Simulation summary

* C₄H₆O₂S₂ in P1̄: HSE06+D3 unit cell volume 303.8 Å³, number of atoms in the cell 28
* ZrSiGe in Pm: mBEEF unit-cell volume 102.8 Å³, number of atoms in the cell 6
* Ca₂In₄SO₇ in R3m: SevenNet-0+D3(BJ) (machine-learned potential) unit cell volume (hexagonal axes, Z = 3) 640.0 Å³
* copper tin telluride (Cu₂SnTe₃) in Cm: LDA unit cell volume (Z = 2) 330.4 Å³